Calculated properties

Within DFT-PBE, tetragonal Ru-Al compound Ru2Al3 (I4/mmm, no. 139) is found to have a volume of the conventional unit cell (Z = 2) of 138.1 Å³.
Within r²SCAN+rVV10, 1T-TiS2 (P-3m1) is found to have a cell volume of 57.72 Å³ and a number of atoms in the cell of 3.
Within SevenNet-l3i5 (machine-learned potential), Rb2AuCl (R-3m) is found to have a cell volume V (hexagonal axes) of 484.2 Å³ and a number of formula units Z of 3.
tetragonal barium lanthanum yttrium selenide (Ba8LaYSe10) (P4, no. 75) was studied in DFT-PBEsol, where its unit cell volume equals 653.7 Å³, its number of atoms in the cell equals 20 and its volume per atom equals 32.69 Å³.